Formula  Symmetry  System  Theory  Remark  Result
CaAuIn4  Pmma, No. 51  -  r2SCAN meta-GGA  -  computed E_g (with SOC) 0.00 eV
lanthanum mononitride  R3m, No. 160  -  r2SCAN with the gap of HSE06, with independent particles  -  extinction coefficient k of the film at 193 nm 1.48; optical constant n of the film at a wavelength of 193 nm 2.40
KScO2  R-3m, No. 166  missing O atom, at the chemical potential limit most favorable to the defect  r2SCAN with HSE06 band edges  further charges may be stable  formation energy E_f of the defect with charge +2 for a Fermi level at the top of the valence band -4.65 eV; formation energy E_f of the defect with charge +1 for a Fermi level at the top of the valence band -1.88 eV; formation energy E_f of the defect with charge 0 for a Fermi level at the top of the valence band 2.30 eV
La6Ge2TeSe3  C2/m  -  r2SCAN+rVV10  -  plasma frequency ω_p 3.15 eV; rms band velocity at the Fermi level 5.78 ×10⁵ m/s; ρ_0λ product 29.3 ×10⁻¹⁶ Ω m²; minimum plasma energy ħω_p 2.97 eV; largest principal plasma frequency 3.28 eV; ρλ along the most favorable axis 27.4 ×10⁻¹⁶ Ω m²